Computed values

[r2SCAN+U] V2O(BO3) in P21/c, #14: bulk modulus = 171 GPa
[PET-OMat-S (machine-learned potential)] ZnGa7 in Fm-3m, #225: energy of formation = 0.0 eV/atom
[r2SCAN+rVV10 with HSE06 band edges] Cs2TeI6 in Fm-3m, interstitial H (remark: further charges may be stable): unpaired electrons (charge +1) = 0.00, unpaired electrons (charge 0) = 1
[r2SCAN+rVV10 with HSE06 band edges] 3R-molybdenum sulfide selenide, selenium vacancy: zero phonon line (hole capture at charge -1) = 0.76 eV, relaxation energy (hole capture at charge -1) = 0.09 eV, mean phonon energy (hole capture at charge -1) = 24 meV, lower bound on the Huang Rhys factor (hole capture at charge -1) = 3.7, classical barrier to nonradiative capture (hole capture at charge -1) = 1.25 eV, emission peak if radiative (hole capture at charge -1) = 0.67 eV
[r²SCAN] NaPt3B in P6/mmm, #191: shear modulus = 41.7 GPa, Young's modulus = 116 GPa, Poisson ratio = 0.39, density = 13.9 g/cm³, hydrostatic bulk modulus = 172 GPa, universal anisotropy index = 8.1
[r²SCAN] Sr3Sc(BO3)3 in R-3, #148, evaluated at temperature T = 600 K: frequency below which heat is carried in 100 nm grains (50%) = 61 cm-1, frequency below which heat is carried in 100 nm grains (90%) = 311 cm-1
[r2SCAN+rVV10] MnGa2Te3S in P1, #1, evaluated at temperature T = 600 K: lattice thermal conductivity (a) = 2.1 W/(m K), lattice thermal conductivity (b) = 2.1 W/(m K), lattice thermal conductivity (c) = 2.6 W/(m K)
[r2SCAN with HSE06 band edges] beta-yttrium borohydride, holmium on the yttrium site, in equilibrium with the host's decomposition products (remark: further charges may be stable): formation energy with Fermi level in mid gap = 0.10 eV
[r²SCAN] SrNi2P4 in Fddd: states at the Fermi level per eV per atom of its element (Sr 4d) = 0.14, states at the Fermi level per eV per atom of its element (Ni 3d) = 0.53, states at the Fermi level per eV per atom of its element (P 3p) = 0.23
[r²SCAN] FeCoSi2 in Cm, #8: nearest neighbours (Co–Si) = 2.31 Å, nearest neighbours (Fe–Si) = 2.32 Å
[r2SCAN+rVV10] nickel disulfide (NiS2) in Pnnm, #58: density of states within about 0.2 eV of the Fermi level = 0.746 states/eV per atom
[r2SCAN+U] Li4CoPtO6 in C2, #5: electron density of states mass = 1.5 m_e, effective density of conduction states at 300 K = 4.6e+19 per cm³, distance to the next conduction band of its spin = 0.26 eV, distance to the conduction bottom of the other spin = 0.16 eV, hole mass = 3.0 m_e, hole density of states mass = 2.3 m_e
[r²SCAN] Eckstrom–Adcock carbide (Fe7C3) in P63mc, #186: magnetisation = 1.90 T, spin polarisation at Fermi level = -51 %
[r²SCAN] Hf11Ru in Immm, -3.6% biaxial strain in the (010) plane, other dimensions held: mean distance to the nearest neighbour = 2.808 Å, shortest distance from Ru to its first shell of neighbours = 2.657 Å, longest distance from Ru to its first shell of neighbours = 2.826 Å
[r2SCAN+U] Sr4NiRuO8 in Cmmm, #65: elastic constant (C44) = 63.7 GPa, elastic constant (C55) = 50.1 GPa, elastic constant (C66) = 63.3 GPa
[r²SCAN] Ni3Sb2Te2 in C2/m, #12: electrons per atom (filled shells, Ni 3d) = 8.9, band centre from the Fermi level (filled shells, Ni 3d) = -2.30 eV, electrons per atom (filled shells, Sb 5s) = 1.8, band centre from the Fermi level (filled shells, Sb 5s) = -9.69 eV, electrons per atom (filled shells, Sb 5p) = 3.4, band centre from the Fermi level (filled shells, Sb 5p) = -3.75 eV